Calculations on the scandium indium silicide Sc5In2Si [I4/mcm, #140] with r2SCAN yield a field gradient Vzz (In) of 7.68 ×10²¹ V/m², a field gradient's asymmetry (In) of 0.35, a quadrupole coupling size (In) of 143 MHz, a highest NQR line (In) of 23.6 MHz, a field gradient Vzz (Si) of 4.27 ×10²¹ V/m² and a field gradient's asymmetry (Si) of 0.00.
With r2SCAN+rVV10, we obtain for N4I [Pna21] a field gradient Vzz (I) of 113 ×10²¹ V/m², a field gradient's asymmetry (I) of 0.39, a quadrupole coupling size (I) of 1887 MHz and a highest NQR line (I) of 550 MHz.
With r2SCAN, we obtain for the scandium rhodium silicide Sc2Rh3Si [P63/mmc, #194] a field gradient Vzz (Si) of -2.91 ×10²¹ V/m² and a field gradient's asymmetry (Si) of 0.00.
Calculations on intermetallic V2RhPd2 [I4/mmm, #139] with r2SCAN yield a field gradient Vzz (V) of 2.31 ×10²¹ V/m², a field gradient's asymmetry (V) of 0.01, a quadrupole coupling size (V) of 2.90 MHz, a highest NQR line (V) of 0.622 MHz, a field gradient Vzz (Rh) of 4.48 ×10²¹ V/m² and a field gradient's asymmetry (Rh) of 0.02.
Calculations on intermetallic PdAu [C2/m, #12] with r2SCAN yield a field gradient Vzz (Pd) of -0.88 ×10²¹ V/m², a field gradient's asymmetry (Pd) of 0.79, a quadrupole coupling size (Pd) of 14.0 MHz and a highest NQR line (Pd) of 3.84 MHz.
Calculations on FeNi2 [Cmcm] with r2SCAN yield a field gradient Vzz (Fe) of 1.00 ×10²¹ V/m² and a field gradient's asymmetry (Fe) of 0.34.
Calculations on intermetallic YNiZn [P-62m, #189] with r2SCAN yield a field gradient Vzz (Y) of 1.02 ×10²¹ V/m², a field gradient's asymmetry (Y) of 0.69, a field gradient Vzz (Zn) of 1.66 ×10²¹ V/m², a field gradient's asymmetry (Zn) of 0.77, a quadrupole coupling size (Zn) of 4.90 MHz and a highest NQR line (Zn) of 1.35 MHz.
With r2SCAN, we obtain for Cs2PbSe2O6 [R-3m, #166] a field gradient Vzz (Se) of -33.6 ×10²¹ V/m², a field gradient's asymmetry (Se) of 0.00, a field gradient Vzz (O) of 13.4 ×10²¹ V/m², a field gradient's asymmetry (O) of 0.05, a quadrupole coupling size (O) of 8.30 MHz and a highest NQR line (O) of 2.49 MHz.